Computed values

## half-Heusler YNiSb, mobile holes (h⁺)
r2SCAN+SOC results
remark: The undoped crystal's own electrons and holes change the coefficient by 10 μV/K or more up to 10¹⁹ per cm³ at 600 K and up to 10²⁰ at 900 K, and the second set's often at heavier doping and lower temperature too. Those values hang on the gap, and on giving electrons and holes the same relaxation time. HSE06 gives these bands a gap of 0.39 eV
absolute Seebeck coefficient S(T = 300 K) at doping level N = 1e+18 cm⁻³: 447 μV K⁻¹
absolute Seebeck coefficient S(T = 300 K) at doping level N = 1e+19 cm⁻³: 257 μV K⁻¹
absolute Seebeck coefficient S(T = 300 K) at doping level N = 1e+20 cm⁻³: 108 μV K⁻¹
absolute Seebeck coefficient S(T = 300 K) at doping level N = 1e+21 cm⁻³: 33 μV K⁻¹

## Ba₂P₂TeO₉ (space group No. 2), conduction electrons
HSE06+SOC results
absolute Seebeck coefficient S(T = 300 K) at doping level N = 1e+18 cm⁻³: -604 μV K⁻¹
absolute Seebeck coefficient S(T = 300 K) at doping level N = 1e+19 cm⁻³: -406 μV K⁻¹
absolute Seebeck coefficient S(T = 300 K) at doping level N = 1e+20 cm⁻³: -209 μV K⁻¹
absolute Seebeck coefficient S(T = 300 K) at doping level N = 1e+21 cm⁻³: -42 μV K⁻¹

## CaIn₂O₄ (space group No. 63), mobile holes (h⁺)
r2SCAN+SOC results
absolute Seebeck coefficient S(T = 300 K) at doping level N = 1e+18 cm⁻³: 742 μV K⁻¹
absolute Seebeck coefficient S(T = 300 K) at doping level N = 1e+19 cm⁻³: 544 μV K⁻¹
absolute Seebeck coefficient S(T = 300 K) at doping level N = 1e+20 cm⁻³: 348 μV K⁻¹
absolute Seebeck coefficient S(T = 300 K) at doping level N = 1e+21 cm⁻³: 164 μV K⁻¹

## Cu₃VO₄ (space group No. 121), mobile holes (h⁺)
HSE06+SOC results
absolute Seebeck coefficient S(T = 300 K) at doping level N = 1e+18 cm⁻³: 697 μV K⁻¹
absolute Seebeck coefficient S(T = 300 K) at doping level N = 1e+19 cm⁻³: 499 μV K⁻¹
absolute Seebeck coefficient S(T = 300 K) at doping level N = 1e+20 cm⁻³: 305 μV K⁻¹
absolute Seebeck coefficient S(T = 300 K) at doping level N = 1e+21 cm⁻³: 135 μV K⁻¹